{"formula": "BaZnAm2S5", "sg": "I4/mcm", "xc": "r2SCAN", "mean Bader charge on barium atoms [e]": 1.52, "mean Bader charge on zinc atoms [e]": 0.93, "mean Bader charge on americium atoms [e]": 1.74, "mean Bader charge on sulfur atoms [e]": -1.19}
{"formula": "Pt2Ge5", "sg": "C2/c", "case": "(30-1) surface", "xc": "LDA", "WF [eV]": 4.69}
{"formula": "CdCaBaSb2", "sg": "#36", "xc": "r2SCAN", "index of refraction for a-polarized light": 3.285, "n (E ∥ b)": 3.268, "refractive index n_c (E ∥ c)": 3.195}
{"formula": "VLiSe3", "sg": "#8", "xc": "PBEsol", "ΔE_f [eV atom⁻¹]": -0.57}
{"formula": "Ba3Sr5", "sg": "Cmmm", "xc": "r2SCAN", "elastic stiffness constant C44 [GPa]": 10.3, "elastic stiffness constant C55 [GPa]": 11.1, "elastic stiffness constant C66 [GPa]": 9.6}
{"formula": "MgAs4", "sg": "#14", "xc": "r2SCAN", "total magnetic moment per atom [μ_B/atom]": 0.00}
{"formula": "Ru2Ba3NaO9", "sg": "#164", "case": "neutral interstitial carbon atom, 30 atoms per supercell", "xc": "rMS-RPBEl", "density of states N(E) averaged over approximately E_F ± 0.4 eV [states/eV per atom]": 0.495}
{"formula": "V2WRu", "sg": "P4/mmm", "xc": "r2SCAN", "ΔE_f [eV atom⁻¹]": -0.26}
{"formula": "Ag3IrSr4", "sg": "#166", "xc": "r²SCAN+rVV10", "density of states N(E) averaged over approximately E_F ± 0.2 eV [states/eV per atom]": 0.516}
{"formula": "Al2AuLi", "sg": "#225", "xc": "r2SCAN", "shear elastic modulus [GPa]": 30, "Young's modulus of elasticity [GPa]": 81}
{"formula": "Ag4Ca2SrBa", "sg": "#166", "xc": "r2SCAN", "dip position in the reflection spectrum [nm]": 640, "reflectance at the dip minimum [%]": 37}
{"formula": "UBi2Rb3Te6", "sg": "#12", "xc": "r²SCAN+rVV10 shifted to the HSE06 gap", "calculated E_onset − E_g [eV]": 0.23, "direct absorption coefficient at 589 nm [per μm]": 4.9, "ideal solar cell efficiency η (thickness L = 0.5 μm, direct absorption) [%]": 24.0}
{"formula": "C-type Lu2O3(110) covered by tetragonal TaP(103)", "xc": "r²SCAN+rVV10", "minimum atom–atom distance between film and substrate [Å]": 2.03, "interfacial dipole shift [eV]": 2.43}
{"formula": "NbPd4", "sg": "I4/m", "case": "-1.5% biaxial strain in the (001) plane, other dimensions held", "xc": "r2SCAN", "remark": "without LO-TO splitting", "highest phonon wavenumber at q = 0 (without LO–TO splitting) [cm⁻¹]": 212}
{"formula": "amorphous Si51La36Al13 oxynitride with 21% N", "xc": "a learned potential", "mass density ρ_m [g/cm³]": 4.251, "number density (ρ_N) [atoms/nm³]": 71.574, "average cation coordination number": 5.193}
{"formula": "LiO8", "sg": "#166", "xc": "r²SCAN+rVV10", "remark": "without LO-TO splitting", "highest phonon wavenumber at q = 0 (without LO–TO splitting) [cm⁻¹]": 1575}
{"formula": "CsRbK2Se2", "sg": "P4mm", "xc": "PET-MAD-S 1.6 (machine-learned potential)", "lowest zone-centre optic mode frequency (negative when imaginary) [cm⁻¹]": 42.19}
{"formula": "Bi3SbO7", "sg": "P-1", "case": "O vacancy, site 2i at 0.47 0.38 0.18", "xc": "r²SCAN with HSE06 band edges", "remark": "further charges may be stable", "(0/+2) CTL above the VBM [eV]": 2.11, "(0/+2) CTL below the CBM [eV]": 1.42}
{"formula": "C12H18ClIrO", "sg": "#2", "case": "193Ir Mössbauer resonance", "xc": "r²SCAN+rVV10", "isomeric shift of iridium referred to Ir metal [mm/s]": -0.27}
{"formula": "Rb2CuCrS4", "sg": "Fddd", "xc": "r²SCAN+rVV10", "total magnetic moment per atom [μ_B/atom]": 0.12}
{"formula": "ZnMn2Se4", "sg": "Fd-3m", "xc": "r²SCANh", "ΔE_f [eV atom⁻¹]": -0.80}
{"formula": "Sc2Ba3TeO9", "sg": "#186", "xc": "HSE06", "electronic contribution to the dielectric constant": 3.78, "index of refraction (n)": 1.94, "birefringence Δn": 0.009, "normal-incidence reflectivity from ε_∞": 0.103, "electronic polarizability α_e [Å³ per formula unit]": 25.2}
{"formula": "In2La5Rb2Te6", "sg": "#164", "xc": "r²SCAN+rVV10", "total magnetic moment per atom [μ_B/atom]": 0.00}
{"formula": "Sb4SeTe5", "sg": "#44", "case": "neutral selenium on the tellurium site (site 4 of 5), 30 atoms per supercell", "xc": "TASK", "remark": "doubtful: the cells may differ in a second way, such as a distortion that only some of them made, so their differences needn't come from the stated change", "density of states N(E) averaged over approximately E_F ± 0.4 eV [states/eV per atom]": 0.455}